Simulation summary

At the DFT-PBEsol level, In₃AlN₄ (space group Cm) shows a cell volume of 225.7 Å³ and a number of formula units Z of 2. At the DFT (r2SCAN) level, Hf₃Zr₃VBi₂ (space group P6̄2m) shows a unit cell volume (9 atoms) of 202.0 Å³ and a volume per atom of 22.45 Å³. At the DFT (LDA) level, ZrHfS3Te (space group P3m1) shows a volume of the conventional unit cell of 138.7 Å³, a number of formula units Z of 1 and a volume per atom of 23.12 Å³. At the r2SCAN+rVV10 level, AlB₅N₃As₃ (space group Amm2) shows a cell volume V (24 atoms) of 324.2 Å³. At the DFT-PBE level, Ga-I shows a unit cell volume (8 atoms) of 165.6 Å³. According to DFT-PBE, ordered AlAs₀.₅Sb₀.₅ (space group R3m) has a unit-cell volume (hexagonal axes, 12 atoms) of 321.9 Å³. At the PET-OMAD-S (machine-learned potential) level, pyrite-type CdSe2 (space group Pa-3) shows a unit-cell volume of 288.6 Å³ and a number of formula units Z of 4. At the DFT-PBE level, Sr₂VTaO₆ (space group P4/mmm) shows a volume of the unit cell (10 atoms) of 127.9 Å³. At the DFT (LDA) level, D022 TiAl₃ shows a unit cell volume of 121.0 Å³, a number of atoms in the cell of 8 and a volume per atom of 15.13 Å³. According to PET-OMat-S (machine-learned potential), CdZnSe₂ (space group Pmc2₁) has a unit-cell volume of 213.0 Å³ and a number of formula units Z of 2. At the DFT (r2SCAN) level, LiFe₇N₂ (space group I4/mmm) shows a cell volume V (20 atoms) of 215.8 Å³. At the PET-MAD-S 1.6 (machine-learned potential) level, Be3Cd3SeTe5 (space group P3m1) shows a volume of the conventional unit cell (12 atoms) of 333.2 Å³. At the DFT-PBEsol level, CsCl-type CoAl shows a cell volume V of 22.49 Å³ and a number of formula units Z of 1. According to r2SCAN+U+rVV10, Rb2NbVCl6 (space group P-3m1) has a unit cell volume of 255.8 Å³ and a number of atoms in the cell of 10. At the HSE12s level, Hf2BTe (space group R-3m) shows a volume of the conventional unit cell (hexagonal axes) of 226.4 Å³ and a number of atoms in the cell of 12. At the hybrid DFT (HSE06) level, Be₂GeSiP₄ (space group I4̄) shows a cell volume V of 270.6 Å³ and a number of formula units Z of 2.